{"formula": "monoclinic Ga₂O₃(100)/La₂Pd₂O₅(110)", "xc": "r2SCAN+rVV10 with HSE06 band edges", "hole barrier from Ga₂O₃ into La₂Pd₂O₅ [eV]": -2.21, "electron barrier from La₂Pd₂O₅ into Ga₂O₃ [eV]": -0.90}
{"formula": "AlInAs₂(001) [zincblende (100)]/RbNdO₂(101̄4)", "xc": "r2SCAN+rVV10 with HSE06 band edges", "remark": "4f levels left out", "hole barrier from AlInAs₂ into RbNdO₂ [eV]": 1.59, "electron barrier from RbNdO₂ into AlInAs₂ [eV]": -1.80}
{"formula": "SrMoO₄(001)/SrMg₂As₂(0001)", "xc": "r2SCAN+rVV10 with HSE06 band edges", "hole barrier from SrMoO₄ into SrMg₂As₂ [eV]": -4.14, "electron barrier from SrMg₂As₂ into SrMoO₄ [eV]": -0.82}
{"formula": "Pr₂O₂Se(0001)/Te(101̄0)", "xc": "r2SCAN+rVV10 with HSE06 band edges", "remark": "4f levels left out", "hole barrier from Pr₂O₂Se into Te [eV]": -0.56, "electron barrier from Te into Pr₂O₂Se [eV]": 2.03}
{"formula": "InN(112̄0)/AgGaSe₂(101)", "xc": "r2SCAN+rVV10 with HSE06 band edges", "hole barrier from InN into AgGaSe₂ [eV]": -0.31, "electron barrier from AgGaSe₂ into InN [eV]": -1.02}
{"formula": "In₂Ge₂O₇(010)/SnO₂(110)", "xc": "r2SCAN+rVV10 with HSE06 band edges", "hole barrier from In₂Ge₂O₇ into SnO₂ [eV]": 0.270, "electron barrier from SnO₂ into In₂Ge₂O₇ [eV]": 1.29}
{"formula": "SiB₃(100)/AlSb(100), lattice match 2", "xc": "r2SCAN+rVV10 with HSE06 band edges", "hole barrier from SiB₃ into AlSb [eV]": -0.336, "electron barrier from AlSb into SiB₃ [eV]": 0.299}
{"formula": "TaON(100)/BiGaO₃(100), lattice match 2", "xc": "r2SCAN+rVV10 with HSE06 band edges", "hole barrier from TaON into BiGaO₃ [eV]": 0.317, "electron barrier from BiGaO₃ into TaON [eV]": 0.454}
{"formula": "Ba₂ZnN₂(110)/Zn₂PN₃(100)", "xc": "r2SCAN+rVV10 with HSE06 band edges", "hole barrier from Ba₂ZnN₂ into Zn₂PN₃ [eV]": 0.82, "electron barrier from Zn₂PN₃ into Ba₂ZnN₂ [eV]": -2.21}
{"formula": "perovskite CaSnO₃(010)/SrTiO₃(100)", "xc": "r2SCAN+rVV10", "remark": "this method missed its lab check", "hole barrier from CaSnO₃ into SrTiO₃ [eV]": -0.57, "electron barrier from SrTiO₃ into CaSnO₃ [eV]": 0.45}
{"formula": "P-3m1 MgBr2(0001) on C2/c LaNbO4(110), fit 3", "xc": "r2SCAN+rVV10 with HSE06 band edges", "hole barrier from MgBr₂ into LaNbO₄ [eV]": -1.85, "electron barrier from LaNbO₄ into MgBr₂ [eV]": -1.66}
{"formula": "P63mc CdSe(0001)A on P4mm PbTiO3(100)", "xc": "r2SCAN+rVV10 with HSE06 band edges", "hole barrier from CdSe into PbTiO₃ [eV]": 0.87, "electron barrier from PbTiO₃ into CdSe [eV]": -0.53}
{"formula": "Si(100)/ZnSiAs₂(100), lattice match 2", "xc": "r2SCAN+rVV10 with HSE06 band edges", "remark": "this method missed its lab check", "hole barrier from Si into ZnSiAs₂ [eV]": -0.31, "electron barrier from ZnSiAs₂ into Si [eV]": -0.88}
{"formula": "AcCl₃(112̄0)/CdZnTe₂(100) [zincblende (110)]", "xc": "r2SCAN+rVV10 with HSE06 band edges", "hole barrier from AcCl₃ into CdZnTe₂ [eV]": -3.33, "electron barrier from CdZnTe₂ into AcCl₃ [eV]": 1.42}
{"formula": "KAuO₂(010)/InP(110), lattice match 2", "xc": "r2SCAN+rVV10 with HSE06 band edges", "hole barrier from KAuO₂ into InP [eV]": 0.295, "electron barrier from InP into KAuO₂ [eV]": 1.81}
{"formula": "Cs₂O(0001)/GaAs(110), lattice match 3", "xc": "r2SCAN+rVV10 with HSE06 band edges", "hole barrier from Cs₂O into GaAs [eV]": 0.687, "electron barrier from GaAs into Cs₂O [eV]": 1.65}
{"formula": "R-3m GeSb2Te4(0001) on R-3 CaSnO3(0001)", "xc": "r2SCAN+rVV10 with HSE06 band edges", "hole barrier from GeSb₂Te₄ into CaSnO₃ [eV]": 1.95, "electron barrier from CaSnO₃ into GeSb₂Te₄ [eV]": -2.63}
{"formula": "YF₃(010)/ZrS₃(001)", "xc": "r2SCAN+rVV10 with HSE06 band edges", "hole barrier from YF₃ into ZrS₃ [eV]": -3.92, "electron barrier from ZrS₃ into YF₃ [eV]": 4.43}
{"formula": "TmNiSb(110)/Ge(110), lattice match 2", "xc": "r2SCAN+rVV10 with HSE06 band edges", "remark": "4f levels left out", "hole barrier from TmNiSb into Ge [eV]": -0.358, "electron barrier from Ge into TmNiSb [eV]": -0.646}
{"formula": "Pca21 ZrO2(100) on Cmcm Gd3NbO7(010)", "xc": "r2SCAN+rVV10 with HSE06 band edges", "remark": "4f levels left out", "hole barrier from ZrO₂ into Gd₃NbO₇ [eV]": -1.41, "electron barrier from Gd₃NbO₇ into ZrO₂ [eV]": -0.169}
{"formula": "As₂O₅(100)/AlSb(100)", "xc": "r2SCAN+rVV10 with HSE06 band edges", "hole barrier from As₂O₅ into AlSb [eV]": -3.91, "electron barrier from AlSb into As₂O₅ [eV]": -1.68}
{"formula": "SnF₄(001)/BaWO₄(001)", "xc": "r2SCAN+rVV10 with HSE06 band edges", "hole barrier from SnF₄ into BaWO₄ [eV]": -4.48, "electron barrier from BaWO₄ into SnF₄ [eV]": -5.15}
{"formula": "I-42d MgGeP2(110) on I-42d AgAlS2(110), fit 3", "xc": "r2SCAN+rVV10 with dielectric-dependent hybrid r2SCAN band edges", "remark": "this method missed its lab check", "hole barrier from MgGeP₂ into AgAlS₂ [eV]": 1.21, "electron barrier from AgAlS₂ into MgGeP₂ [eV]": -0.33}
{"formula": "K₃OI(100)/Ge₂As₂Te₅(0001)", "xc": "r2SCAN+rVV10 with HSE06 band edges", "hole barrier from K₃OI into Ge₂As₂Te₅ [eV]": -0.276, "electron barrier from Ge₂As₂Te₅ into K₃OI [eV]": 1.63}